Calculated properties

When Be2CoCu2 (space group I4/mmm) is calculated with PBEsol, the resistivity ρ at 300 K is 5.0 micro-ohm cm.
We ran PBEsol on Mo2N3Ta (space group P-62m) and found that its resistivity ρ at 300 K is 23.3 micro-ohm cm.